Calculated properties

Q: What does DFT-r2SCAN give for Mg4 Pb1 Pt2 Sn1 Sr2 [Amm2]?
A: The Pb–neighbour distance averaged over the 5 closest atoms is 2.920 Å.